Simulation summary

Calculations on a randomly mixed alloy of Sr$_{0.257}$Sn$_{0.743}$Te (space group Fm-3m, cubic) with HSE06 yield a gaps to the conduction edge at other points (near k = (0.37, 0.37, 0.1)) of 1.62 eV.

Calculations on a randomly mixed alloy of CuAlTeSe (space group I-42d, tetragonal) with HSE06 yield a gaps to the conduction edge at other points (near k = (0.06, 0, 1)) of 2.46 eV.

With HSE06, we obtain for a randomly mixed alloy of Bi$_2$O$_2$Te$_{0.875}$Se$_{0.125}$ (space group I4/mmm, tetragonal) a gaps to the conduction edge at other points (zone-boundary point k = (0.5, 0.5, 0)) of 0.53 eV.